Calculated properties

YCo4Al8 [I4/mmm] | DFT (r2SCAN) | plasma frequency ω_p 3.25 eV | root-mean-square Fermi velocity 4.15 ×10⁵ m/s | λ × ρ_0 23.8 ×10⁻¹⁶ Ω m² | minimum plasma frequency 2.61 eV | maximum plasma frequency 3.52 eV | resistivity–mean free path product along the best axis 20.6 ×10⁻¹⁶ Ω m²
Sr2CrHfO6 [I4/m] | r2SCAN+U | shear modulus 104 GPa | Young's modulus E 260 GPa | lateral contraction ratio ν 0.26 | density 6.73 g/cc | bulk modulus 177 GPa | universal anisotropy index (5G_V/G_R + K_V/K_R − 6) 0.09
Pd3CuSe6 [R3], S substituting for Se (site 1 of 2), 1 in 24 | r2SCAN+rVV10 (remark: doubtful: it includes the strain energy of another functional's geometry) | substitution energy E_sub -0.05 eV
LaAuZn [P-6m2] | DFT (r2SCAN) | spectral extent of optical hyperbolicity 0.00 eV | average interband ε₂ between 800 and 2500 nm 44